First-principles data

Crystal	Space group	Method	Conventional cell volume (14 atoms) [Å³]
Al3S4	C2/m	r²SCAN	246.3